Simulation summary

Within r2SCAN with HSE06 band edges, Pm_Zn in zinc(II) sulfide in P3m1 (1b position, (x, y, z) = (1/3, 2/3, 0.38), growth chemical potentials giving the defect its lowest E_form) (remark: further charges may be stable) is found to have a formation energy E_f of the defect with charge +1 for a Fermi level at the top of the valence band of -0.40 eV, a formation energy E_f of the defect with charge 0 for a Fermi level at the top of the valence band of 2.87 eV and a formation energy E_f of the defect with charge -1 for a Fermi level at the top of the valence band of 6.43 eV.
Zn2CuCoMgAs3 in C2/m was studied in r2SCAN+rVV10, where its cell volume per atom equals 16.4 Å³/atom.
a-Lu0.6Zr0.4O1.7/GaN was studied in r2SCAN with hybrid band edges (remark: a learned potential made the glass), where its hole injection barrier equals 1.175 eV.
Within LDA, gamma-H4NBr is found to have a lowest optical-branch frequency at the BZ center (negative for an imaginary mode) of 75.49 cm-1.
Within r2SCAN, In2Ag2Ba in C2/c is found to have a real part of the dielectric function at 633 nm of -8.5 and an ε″(633 nm) of 14.
TaZrCo4Si4 in Cmmm was studied in r2SCAN, where its density of states within about 0.4 eV of the Fermi energy equals 0.473 states/eV per atom, its frequency of the highest optical mode at Γ in the computed cell equals 549.2 cm-1 and its mixing energy relative to Co2ZrSi2 and Co2TaSi2 in the I4/mmm structure equals 3.282 meV atom⁻¹.
CoEr6Br10 in P-1 was studied in r2SCAN+rVV10, where its elastic constant C45 equals 2.6 GPa, its elastic constant C46 equals -1.4 GPa and its elastic constant C56 equals -0.4 GPa.
CuNi8Ca3 in R3m was studied in r2SCAN, where its avg. Bader vol. (Ca) equals 12.0 Å³, its avg. Bader vol. (Ni) equals 14.8 Å³ and its avg. Bader vol. (Cu) equals 14.8 Å³.
Within r2SCAN+rVV10, GdRbS2 in R-3m (600 K) is found to have a cubic-to-harmonic force ratio in percent at classical thermal displacements of 28, a percent 4-phonon contribution to τ⁻¹ of heat-carrying phonons of 17 and a coherences' conductivity κC as a percentage of total lattice thermal conductivity of 5.
Within r2SCAN+rVV10, a neutral Bi vacancy in CaScBi in I4/mmm is found to have a change in net magnetic moment per vacancy of 1.27 Bohr magnetons.
Within PBEsol with spin–orbit coupling, YPtP in P-6m2 is found to have an electron–phonon coupling constant λ of 0.47, a partial λ of the lowest three phonon branches relative to λ_tot of 46 %, a Tc of 0.67 K, a superconducting Tc from anisotropic theory of 0.83 K, a Tc (McMillan) of 0.80 K and a Tc (Allen-Dynes) of 0.81 K.
Within r2SCAN with HSE06 band edges, V_Zn in ordered Cd0.5Zn0.5S in Pna21 is found to have an E_ZPL (electron capture, initial charge -1) of 1.42 eV, a dFC (electron capture, initial charge state -1) of 0.44 eV, an average phonon energy for electron capture in charge state -1 of 21 meV, a Huang–Rhys factor (lower bound) for electron capture in the -1 charge state of 20.6, a classical barrier for electron capture by multiphonon emission at a center of charge -1 of 0.55 eV and an Eem (radiative e⁻ capture, initial charge -1) of 0.98 eV.
MnSrLi3N3 in R-3 was studied in r2SCAN, where its minimum Mn–N interatomic distance equals 1.76 Å, its minimum Li–N interatomic distance equals 2.06 Å and its minimum Sr–N interatomic distance equals 2.62 Å.
KSbOSe in Cc was studied in r2SCAN+rVV10, where its ΔE_hull equals 41 meV atom⁻¹, its cohesive energy equals 3.54 eV/atom, its crystallographic density Dx equals 4.11 g/cm^3 and its heat of formation with spin-orbit effects included equals -1.220 eV/atom.
Mg2ScCr3S8 in R-3m was studied in r2SCAN, where its avg. Bader vol. (Mg) equals 6.4 Å³, its avg. Bader vol. (Sc) equals 9.8 Å³, its avg. Bader vol. (Cr) equals 9.9 Å³ and its avg. Bader vol. (S) equals 27.6 Å³.
Within r2SCAN, orthorhombic calcium hafnium oxide is found to have a relative change in cell parameter a (%) for a relative volume change of 1% of 0.29, a per cent change in b-axis length for a unit-cell volume change of 1 per cent of 0.35 and an axial strain εc (%) at a volume strain of 1% of 0.36.
Hf9Mg2CaN3 in P-3m1 was studied in r2SCAN, where its cell volume per atom equals 18.1 Å³/atom.
Within HSE06 with spin–orbit coupling, holes in Pt2GeO6 in C2/m is found to have a thermoelectric power (TEP) at 600 K with doping of 1e+18 per cubic centimetre of 783 μV/K, a thermoelectric power (TEP) at 600 K with doping of 1e+19 per cubic centimetre of 584 μV/K, a thermoelectric power (TEP) at 600 K with doping of 1e+20 per cubic centimetre of 386 μV/K and a thermoelectric power (TEP) at 600 K with doping of 1e+21 per cubic centimetre of 194 μV/K.
Within r2SCAN, K2Hg3V2O10H2 in C2/m is found to have a ΔE_hull of 27 meV atom⁻¹, a cohesive energy of 4.00 eV/atom, a crystallographic density Dx of 5.43 g/cm^3 and a heat of formation with spin-orbit effects included of -1.602 eV/atom.
Within r2SCAN+rVV10 with HSE06 band edges, orthorhombic V3B4(001) deposited on tetragonal InGaAs2(001) [zincblende (100)] (remark: this method failed a lab check: a barrier's change between two metals on one substrate) is found to have a φBn of 0.217 eV and a φBp of 0.343 eV.
W5Li7O16 in P1 was studied in r2SCAN+U, where its enthalpy of formation equals -2.19 eV/atom.
SrPtIn6 in P4/mmm was studied in r2SCAN, where its free-carrier plasma frequency equals 5.1 eV, its rms Fermi velocity √⟨v_F²⟩ equals 0.93 ×10⁶ m/s, its total DOS at the Fermi level (both spins) equals 0.30 per eV per atom, its electron–phonon coupling constant λ equals 0.39, its λtr equals 0.37 and its phonon energy at 50% of the integrated transport EPC strength λtr equals 9.3 meV.
Within PBEsol+D3(BJ), AgAl3As2Te2 in P-4m2 is found to have a cell volume per atom of 25.5 Å³/atom.
The (010) surface of Fe3B in Pnma (6.5 Å film) was studied in PBEsol+SOC, where its surface energy σ equals 3.30 J m-2.